DFT results

r2SCAN predicts that Ni₂ScZn₄ (I4/mmm, #139) has a wavelength (dip in reflectance) of 550 nm and a reflectance (dip in reflectance) of 47 %. HSE06 predicts that copper(II) tantalate (Immm, #71) has a theoretical band gap of 3.35 eV. Measurements on CuTa2O6 (phase not stated) find a band gap of 2.4 eV. r²SCAN+rVV10 predicts that Cd3Ge5Cl16 (Cm) has a nearest neighbours (Ge–Cl) of 2.40 Å and a nearest neighbours (Cd–Cl) of 2.56 Å. r2SCAN gives Ca₃O₇Zr₂ (Cmcm, #63) a volume of 13.7 Å³ per atom. r²SCAN+rVV10 with HSE06 band edges predicts that the Se vacancy (V_Se) in Ag₂Ga₂SeTe₃ (C2, #5) has a unpaired electrons (charge +2) of 0.00, a unpaired electrons (charge 0) of 0.00, a unpaired electrons (charge -1) of 1 and a unpaired electrons (charge -2) of 0.00. r²SCAN with HSE06 band edges predicts that Sc on Mg's site in MgSc2S4 (Fd-3m) (in the growth that favours it most) has a formation energy with Fermi level in mid gap of -0.17 eV. r²SCAN+U gives CeO₈PaV₂ (C2, #5) a Curie temperature of 63 K, a mean field temperature of 86 K, a Curie Weiss temperature of 77 K, a magnon bandwidth of 53 meV, a spin wave stiffness of 95 meV Å² and an exchange stiffness of 0.80 pJ/m. HSE06 predicts that AsGaNa (C2/m, #12) (-2% biaxial strain in the (001) plane) has a longest distance from As to its first shell of neighbours of 3.058 Å and a strain normal to the (001) plane of 1.877 %. r²SCAN+rVV10 predicts that Ti₉Se₂(010)/YB₂(101̄1) has a work of separation of 2.49 J/m², a shortest distance across of 2.32 Å and a contact potential of 0.680 eV. PET-MAD-S 1.6 (machine-learned potential) gives Al₂Pt₂RhRu (P4̄m2, #115) a lowest optical phonon at the zone centre (negative if imaginary) of 72.62 cm⁻¹. HSE06 predicts that BiCoF₆Li (P3̄1c, #163) has a sizes of the largest moments within atomic spheres (Co) of 2.65 μB. HSE06 gives the (110) surface of Sc₄SrZn₅ (P4/mmm, #123) (9.6 Å film) (remark: doubtful: it includes the strain energy of another functional's geometry) a surface energy of 1.11 J/m².